Simulation summary

At the an optimally tuned hybrid (PBE-based) level, Cu2MgS2Se2Si in C2 shows a tuned short-range exact-exchange admixture of 26.2 % and a Wannier function spread (tuning orbital) of 3.54 Å².
At the an optimally tuned hybrid (PBE-based) level, AcClO4W in P2_1/c shows a tuned short-range exact-exchange admixture of 46.7 % and a Wannier function spread (tuning orbital) of 1.50 Å².